Calculated properties

1. IO6RuSr2 (space group P-1): r²SCAN largest atomic moment 1.36 μB, magnetisation 0.00 T, size of the spin polarisation at Fermi level 0.00 %, lead of parallel spins over the best other order -98 meV per magnetic atom